First-principles data

rSCAN predicts that RuSn2 (Fm-3m) has a volume of the unit cell of 255.1 Å³ and a number of atoms in the cell of 12.
r2SCAN meta-GGA predicts that Ba2SrAl2Ge2 (Immm) has a volume of the unit cell of 430.4 Å³ and a number of atoms in the cell of 14.
DFT (PBEsol) gives Ni2Ge (P-62m) a volume of the unit cell of 103.8 Å³ and a number of atoms in the cell of 9.
PET-OMat-S (machine-learned potential) gives HfTa2 (No. 227) a volume of the unit cell of 478.4 Å³ and a number of formula units Z of 8.